{"compound": "SrGa₂As₂O₇", "space_group": "R32", "system": "hydrogen at an interstitial site (Hᵢ)", "method": "hybrid DFT (HSE06)", "remark": "The perfect crystal gains by a distortion that a defect or a carrier set off in another calculation, so it is probably unstable at 0 K, and these numbers are for the undistorted form", "transition level ε(+1/-1) measured from the VBM [eV]": 3.49, "transition level ε(+1/-1) measured down from the CBM [eV]": 1.89}
{"compound": "Y3CuGa3Si2", "space_group": "P-62m", "method": "DFT (r2SCAN)", "volume [A^3/atom]": 19.1}
{"compound": "La₂ReO₅", "space_group": "I4/m", "method": "DFT (r2SCAN)", "vibrational Helmholtz energy A_vib at 50 K [meV/atom]": 56, "vibrational Helmholtz energy A_vib at 100 K [meV/atom]": 54, "vibrational Helmholtz energy A_vib at 200 K [meV/atom]": 43, "vibrational Helmholtz energy A_vib at 298 K [meV/atom]": 23, "vibrational Helmholtz energy A_vib at 600 K [meV/atom]": -75, "vibrational Helmholtz energy A_vib at 1000 K [meV/atom]": -262}
{"compound": "NaLi₂CeBi₂", "space_group": "P3̄m1", "method": "r2SCAN+rVV10", "net magnetic moment μ [μB per atom]": 0.00}